Compound	Symmetry	Method	Remark	Total magnetic moment [μB per formula unit]
monoclinic ZnBeSi₂N₄	P2₁	hybrid DFT (HSE06)	-	0.00
hexagonal Zr₆PtPb₂	P6̄2m	r²SCAN+rVV10	-	0.00
orthorhombic BaCu₃O₄	Cmmm	DFT (r2SCAN)	-	0.00
Heusler MnNi2Ge	Fm-3m	DFT-PBE	-	3.97
MnTcCl5	C2/m	r²SCAN+U+rVV10	-	0.00
KCuSe	P63/mmc	hybrid DFT (HSE06)	-	0.00
CsNbMo2S6	P-6	r²SCAN+rVV10	-	0.00
Fe3MoAl2	P3m1	DFT-PBEsol	another spin order may be lower	4.69
orthorhombic Cu₂MnO₃	Cmc2₁	DFT (r2SCAN)	-	3.0
hexagonal Zr₅Ga₃	P6₃/mcm	DFT (r2SCAN)	-	1.19
orthorhombic LiMgVO₄	Cmcm	DFT (r2SCAN)	-	0.00
hexagonal RhCo₇	P6̄m2	HISS	-	14.81